ZnBe<sub>3</sub>Se<sub>4</sub> (space group P-43m) by GGA-PBEsol -> directionally averaged linear coefficient of thermal expansion (CTE) at 300 K 7.121 10⁻⁶/K, mode-averaged Grüneisen parameter at T = 300 K 0.854, C<sub>p</sub>(300 K) 168.00 J/(mol K), entropy at 298.15 K 201.84 J/(mol K)
B1 strontium selenide (SrSe) by GGA-PBE -> directionally averaged linear coefficient of thermal expansion (CTE) at 300 K 15.61 10⁻⁶/K, mode-averaged Grüneisen parameter at T = 300 K 1.496, C<sub>p</sub>(300 K) 49.64 J/(mol K), entropy at 298.15 K 83.36 J/(mol K)
GaBP2 (space group P-4m2) by PET-OMAD-S (machine-learned potential) -> directionally averaged linear coefficient of thermal expansion (CTE) at 300 K 4.578 10⁻⁶/K, mode-averaged Grüneisen parameter at T = 300 K 0.763, C<sub>p</sub>(300 K) 77.00 J/(mol K), entropy at 298.15 K 74.76 J/(mol K)
KCsBr<sub>2</sub> (space group P4/mmm) by GGA-PBEsol -> directionally averaged linear coefficient of thermal expansion (CTE) at 300 K 46.23 10⁻⁶/K, mode-averaged Grüneisen parameter at T = 300 K 1.922, C<sub>p</sub>(300 K) 106.72 J/(mol K), entropy at 298.15 K 224.08 J/(mol K)